Computed values

formula; space group; functional; rms displacement of O along the a axis at 298 K [Å]; r.m.s. amplitude of vibration of oxygen parallel to the b axis at 298 K [Å]; r.m.s. amplitude of thermal vibration of O along the c-axis at T = 298 K [Å]
potassium pyrosulphate; C2/c, monoclinic; r²SCAN; 0.154; 0.172; 0.160